compound & method & result \\
\hline
Ge in Si(001) exposed to I at Δμ_I = −0.45 eV & our DFT code (r²SCAN) & surface free energy γ$_{s}$ 0.803 J/m^2; surface-clearing potential -1.11 eV; mean surface stress ⟨f⟩ -0.534 N/m; distance to the nearest phase boundary 0.54 eV; segregation energy E$_{seg}$ -0.0345 eV \\
Bi in Si(001) at +2% strain under Sb at Δμ = −0.25 eV & VASP (PBE) & surface free energy γ$_{s}$ 0.530 J/m^2; surface-clearing potential -0.968 eV; distance to the nearest phase boundary 0.65 eV; segregation energy E$_{seg}$ -1.60 eV \\